compound & space group & theory & remark & σ/τ at zero doping and T = 300 K [×10¹⁸ per Ω m s] & σ/τ at zero doping and T = 600 K [×10¹⁸ per Ω m s] & σ/τ at zero doping and T = 900 K [×10¹⁸ per Ω m s] \\
\hline
orthorhombic SSn & Pnma & r2SCAN + SOC & The undoped crystal's own electrons and holes change the coefficient by 10 μV/K or more up to 10¹⁸ per cm³ at 600 K and up to 10¹⁹ at 900 K, and the second set's often at heavier doping and lower temperature too. Those values hang on the gap, and on giving electrons and holes the same relaxation time. r2SCAN usually makes a gap too narrow. HSE06 gives these bands a gap of 0.66 eV & 0.00019 & 0.048 & 0.39 \\